With r²SCAN, we obtain for MgCdTe2 (Amm2) a NLO coefficient d_powder of 16.2 pm/V, a d_max for E(2ω) ∥ E(ω) of 22.8 pm/V and a Miller's delta of 0.135 pm/V.
Calculations on MgInCrO4 (P4122) with r2SCAN+U yield an electric field gradient V_zz at Mg of 0.13 ×10²¹ V/m², a Mg-site field-gradient asymmetry parameter of 0.10, a Mg NQCC (absolute value) of 0.624 MHz, a highest ν_NQR(Mg) of 0.187 MHz, an electric field gradient V_zz at In of -4.55 ×10²¹ V/m² and an In-site field-gradient asymmetry parameter of 0.35.
With r2SCAN+rVV10, we obtain for magnesium bismuthate (100) [P42/mnm] grown on gallium oxide (10-11) [R-3c] an interfacial work of separation of 1.31 J/m2, a d_min (film–substrate) of 1.99 Å and an interface dipole of -0.624 eV.
With r²SCAN, we obtain for LuFe2Si2 (I4/mmm) a mean combined spin moment of each Fe atom and the polarization it induces of 2.47 μ_B.
With r2SCAN+rVV10, we obtain for the ML WSSe (Se side down)/gold(111) interface an unrelaxed work of separation W_sep of 0.603 J/m2, a sheet-to-surface distance of 2.97 Å, a contact work function of 5.25 eV and a vacuum level shift on adding the 2D layer of -0.131 eV.
With r2SCAN+D3(BJ)-ATM, we obtain for Hf3CN (R3m) an electronic DOS in a window of about ±0.2 eV centered on the Fermi energy of 0.549 states/eV per atom.
With r2SCAN shifted to the HSE06 gap, we obtain for SrV2O6 (strontium metavanadate) (Pnma) a direct optical absorption onset E_onset at 1 μm⁻¹ of 4.36 eV, a computed excess of the optical onset over the energy gap of 0.03 eV, a direct optical absorption onset E_onset at 10 μm⁻¹ of 4.60 eV, a direct optical absorption coefficient α at λ = 589 nm of 0.00 per μm and a limiting efficiency of a 0.5-micrometre-thick solar cell based on the direct absorption spectrum of 0.0 %.
Calculations on BaPb2O2Te (P21/m) with HSE06 yield a computed E_g of 2.18 eV.
Calculations on MnFe4Ga (P-1) with r²SCAN (remark: metallic, and in good metals electrons carry most of the heat) yield a ratio of bulk to shear moduli (K/G) of 2.02, a longitudinal sound velocity of 5.39 km/s, a sound velocity v_T (shear mode) of 2.94 km/s, a Debye sound velocity v_D of 3.28 km/s, a T_D of 421 K and a minimum lattice thermal conductivity of 1.2 W m⁻¹ K⁻¹.
With r2SCAN with HSE06 band edges, we obtain for Al on Ge's site in NbRhGe (F-43m) (in the growth that favours it most) a formation energy in the 0 charge state with the Fermi level at the valence band maximum of 1.95 eV and a formation energy in the -1 charge state with the Fermi level at the valence band maximum of 1.96 eV.
With r2SCAN+U, we obtain for CuF2 (copper(II) fluoride) (Pbcn) a Cu 3d orbital occupancy per atom of 9.1, a band center ε_3d − E_VBM of occupied Cu states of -2.63 eV, a F 2p orbital occupancy per atom of 5.7 and a band center ε_2p − E_VBM of occupied F states of -2.99 eV.
With r²SCAN, we obtain for L21 Co2ZrAl (remark: without LO-TO splitting) a maximum zone-center phonon frequency (no LO-TO splitting) of 318 cm^-1.
With r²SCAN, we obtain for the (001) facet of PbNb2O6 (lead metaniobate) (C2/c) a surface energy γ of 0.68 J/m2.
With HSE06 with spin–orbit coupling, we obtain for hole-type charge carriers in CsOH (cesium hydroxide) (Pnma) a Seebeck coefficient (1e+18 cm⁻³ doping, 900 K) of 903 μV/K, a Seebeck coefficient (1e+19 cm⁻³ doping, 900 K) of 705 μV/K, a Seebeck coefficient (1e+20 cm⁻³ doping, 900 K) of 506 μV/K and a Seebeck coefficient (1e+21 cm⁻³ doping, 900 K) of 308 μV/K.
With r²SCAN, we obtain for Hf3Mn3Ge2Si (P-62m) a mean combined spin moment of each Mn atom and the polarization it induces of 2.7 μ_B.
With r²SCAN, we obtain for Sr3Au3Zn8 (C2/m) a D(E_F) of 0.41 per eV per atom.
With r²SCAN, we obtain for Y6Cu2Ag (Immm) a L* value of 79, an a* value of 0.00, a CIE b* of 2 and a C* value in CIELAB color space of 2.
Calculations on Sc2AgGa3 (Pmm2) (at 16 gigapascals) with PET-OMat-S (machine-learned potential) (remark: without LO-TO splitting) yield a maximum zone-center phonon frequency (no LO-TO splitting) of 299 cm^-1.
Calculations on NbSnS2Se2 (P-3m1) with r2SCAN+D3(BJ) yield an average volume per atom of 22.4 Å³ per atom.
Calculations on the (11-20) surface of LaMgPt (P-62m) (another cut) with r²SCAN yield a surface energy γ of 0.99 J/m2.
Calculations on K2LaBiTe4 (P2/m) with r2SCAN+rVV10 yield an energy above hull (E_hull) of 11 meV/atom, a cohesive energy (E_coh) of 3.56 eV/atom, a density of 5.19 g/cm^3 and a formation energy per atom including spin-orbit coupling of -1.190 eV/atom.
With r²SCAN, we obtain for Li4Mn3HfS8 (R-3m) a D(E_F) of 0.32 per eV per atom.
With r2SCAN+rVV10, we obtain for Mg4TeS3 (R3m) a κ_L along a at 300 K (BTE, r2SCAN) of 14.97 W m⁻¹ K⁻¹, a BTE-calculated b-direction phonon thermal conductivity κ_ph at 300 K in r2SCAN of 14.97 W m⁻¹ K⁻¹, a phonon thermal conductivity along the c axis at 300 K from r2SCAN Boltzmann transport calculations of 5.23 W m⁻¹ K⁻¹, a phonon mean free path at which the normalized cumulative κ_L reaches 0.5 (BTE with r2SCAN, T = 300 K) of 38.4 nm, an average LTC at 300 K excluding isotope scattering, from r2SCAN Boltzmann transport calculations of 12.29 W m⁻¹ K⁻¹ and a r2SCAN BTE 4ph share of heat-carrying phonon scattering at T = 300 K of 11.1 %.
With r²SCAN, we obtain for Rb3CuF7 (P4/mbm) a magnetization M of 0.01 μB/atom.
Calculations on Ti3TcRh2 (P-3m1) with r²SCAN yield a magnetization M of 0.00 μB/atom.
With r²SCAN, we obtain for Zr2TiN3 (I4/mmm) a mean Bader effective charge Q_B of Zr of 2.06 e, a mean Bader effective charge Q_B of Ti of 1.70 e and a mean Bader effective charge Q_B of N of -1.94 e.
Calculations on Hf4TaN4 (I4/m) with r2SCAN+rVV10 yield a shear modulus of 162 GPa and an elastic modulus (E) of 404 GPa.
Calculations on Cr2HfS4 (C2/m) with r²SCAN yield a magnetization M of 1.05 μB/atom.
Calculations on YInGeS4 (P21) with r2SCAN+rVV10 yield a pressure derivative of the band gap of -130 meV/GPa, a computed change in band gap per unit volumetric strain of 3.54 eV, a computed volume deformation potential of the minimum direct band gap of 2.70 eV and a K of 27.2 GPa.
With r²SCAN, we obtain for Ni3Pt5 (P4/mmm) a magnetization M of 0.58 μB/atom.
Calculations on TiAl9 (Cmmm) with r²SCAN yield an average volume per atom of 15.8 Å³ per atom.
With LDA, we obtain for a Si-on-Ge substitution (12-fold site) in LaGe3 (R-3m) (2.78% Si doping) (remark: doubtful) an electronic DOS in a window of about ±0.4 eV centered on the Fermi energy of 0.476 states/eV per atom.